Sc₂IrO₆ in P4₂/mnm, (001) face, film thickness 18.7 Å | MACE-MPA-0 (machine-learned potential) | surface energy σ: 1.36 J m-2